DFT results

LaCuTeS (space group P21/c), at 600 K
functional: r2SCAN
wavenumber below which modes carry 50% of the heat in a polycrystal with 100 nm grains: 41 cm^-1
wavenumber below which modes carry 90% of the heat in a polycrystal with 100 nm grains: 113 cm^-1

Ir5CuZn6 (space group Cmmm)
functional: r2SCAN
width of the photon-energy range with hyperbolic dispersion: 0.00 eV
mean interband ε″ (800–2500 nm): 32

crystalline NbWC2 gate on a-ZrO2, interfacial oxygen 7 nm⁻²
functional: r2SCAN
remark: a learned potential made the glass; this method failed its lab check
effective work function (EWF): 4.180 eV

orthorhombic Ga2Ge2S7 (space group Imm2)
functional: r2SCAN+rVV10
ΔE_f: -0.6 eV/atom

Na(100)/TiRe(100) interface
functional: r2SCAN+rVV10
W_sep: 1.78 J/m2
shortest interatomic distance across the interface: 3.02 angstrom
junction contact potential: -2.13 eV

monoclinic Zn3Fe8GaO16 (space group Pm)
functional: r2SCAN+U
remark: may be too low, without LO-TO splitting
ω_max: 681 cm^-1

tetragonal Rh2AgIn (space group P4/mmm), on the lattice of Rh2ZnIn
functional: HSE06
remark: without LO-TO splitting
highest optical phonon frequency at Γ: 232 cm^-1

tetragonal SrCu2Zn2 (space group I4/mmm)
functional: r2SCAN
electronic density of states at the Fermi level N(E_F): 0.49 per eV per atom

Y4Sb3Se (space group Pmm2)
functional: r2SCAN
mean atomic volume: 29 Å3/atom

hexagonal HfOsP (space group P-62m)
functional: HSE06
density of states N(E) averaged over approximately E_F ± 0.2 eV: 0.445 states/eV per atom

monoclinic Co3Ni4Rh (space group C2/m)
functional: r2SCAN
11 component of the elastic stiffness tensor in Voigt notation: 394 GPa
12 component of the elastic stiffness tensor in Voigt notation: 123 GPa
13 component of the elastic stiffness tensor in Voigt notation: 140 GPa
22 component of the elastic stiffness tensor in Voigt notation: 375 GPa
23 component of the elastic stiffness tensor in Voigt notation: 176 GPa
33 component of the elastic stiffness tensor in Voigt notation: 370 GPa

rhombohedral Ca13Sc6F43 (space group R3)
functional: r2SCAN shifted to the HSE06 gap
n_⊥c (λ = 589 nm): 1.50
real part of the refractive index for E ∥ c at 589 nm: 1.47

majindeite (Mg2Mo3O8), (10-10) face, outermost layer 2 O, subsurface Mg2O2, from the bulk band edges
functional: HSE06
surface ionization potential (IP): 6.8 eV

Heusler MnFe2Si, +1.2% shear strain between [110] and [001]
functional: r2SCAN
frequency of the lowest Γ-point optical mode (negative values denote imaginary frequencies): 257.9 cm^-1

tetragonal Y3ScIn12 (space group P4/mmm)
functional: r2SCAN
optical reflectivity R at 450 nm: 67 %
optical reflectivity R at 550 nm: 71 %
optical reflectivity R at 633 nm: 72 %
optical reflectivity R at 650 nm: 71 %

cubic YRhPdSn (space group F-43m)
functional: r2SCAN
interband ε_2 at 3 eV: 8.5
interband ε_2 at 5 eV: 11

monoclinic Ca2MnNi2 (space group C2/m)
functional: r2SCAN
⟨V_Bader⟩(Ca): 14.7 Å3
⟨V_Bader⟩(Mn): 21.8 Å3
⟨V_Bader⟩(Ni): 23.7 Å3

hexagonal Y7Ag3 (space group P63mc)
functional: r2SCAN
⟨V_Bader⟩(Y): 24.3 Å3
⟨V_Bader⟩(Ag): 39.4 Å3

trigonal SrSnWO6 (space group P312)
functional: r2SCAN
mean atomic volume: 14 Å3/atom

hexagonal MgCN2 (magnesium cyanamide) (space group P63/mmc), free holes
functional: r2SCAN + SOC
thermoelectric power at 300 K and a carrier density of 1e+18 cm⁻³: 647 μV/K
thermoelectric power at 300 K and a carrier density of 1e+19 cm⁻³: 449 μV/K
thermoelectric power at 300 K and a carrier density of 1e+20 cm⁻³: 256 μV/K
thermoelectric power at 300 K and a carrier density of 1e+21 cm⁻³: 99 μV/K

SrPtZn (space group P-6m2)
functional: GAM
density of states N(E) averaged over approximately E_F ± 0.4 eV: 0.413 states/eV per atom

orthorhombic Ti13Bi3 (space group Amm2)
functional: r2SCAN
Ti 3d contribution to N(E_F) in states per eV per Ti atom: 0.62
Bi 6s contribution to N(E_F) in states per eV per Bi atom: 0.014
Bi 6p contribution to N(E_F) in states per eV per Bi atom: 0.080

monoclinic InB3P3As (space group Cm)
functional: HSE06
theoretical band gap: 0.5 eV

rhombohedral Sc2SnC (space group R-3m)
functional: r2SCAN
maximum ρλ over the transport axes: 49.7 ×10⁻¹⁶ Ω m²